Computed values

[r2SCAN+rVV10, against HSE06's band edges] monoclinic TaS2Cl2 (C2/m), H interstitial: acceptor transition level relative to the valence band maximum = 0.93 eV, depth ΔE of the deepest defect level from the closer of Ec and Ev = 0.93 eV, E_f(H_i⁺, EF = E_VBM) = 1.54 eV
[a hydrogen-like model (on r2SCAN+rVV10's band mass)] tetragonal Ca4Bi2O (I4/mmm), Si-on-Bi substitution (remark: a hydrogen-like estimate): acceptor transition level relative to the valence band maximum = 0.01 eV, depth ΔE of the deepest defect level from the closer of Ec and Ev = 0.01 eV
[r2SCAN, against HSE06's band edges] tetragonal Sr2PtTiO6 (I4/m), interstitial O: acceptor transition level relative to the valence band maximum = 2.09 eV, depth ΔE of the deepest defect level from the closer of Ec and Ev = 0.50 eV
[a hydrogen-like model (on r2SCAN's band mass)] orthorhombic CaAgSF (Pccm), Na-on-Ca substitution (remark: a hydrogen-like estimate): acceptor transition level relative to the valence band maximum = 0.04 eV, depth ΔE of the deepest defect level from the closer of Ec and Ev = 0.04 eV
[r2SCAN, against HSE06's band edges] thoreaulite (SnTa2O6), Co interstitial: acceptor transition level relative to the valence band maximum = 3.00 eV, depth ΔE of the deepest defect level from the closer of Ec and Ev = 1.24 eV
[r2SCAN+rVV10, against HSE06's band edges] cubic ordered In0.125Ga0.875Sb (F-43m), Cr-on-Ga substitution: acceptor transition level relative to the valence band maximum = 0.38 eV, depth ΔE of the deepest defect level from the closer of Ec and Ev = 0.23 eV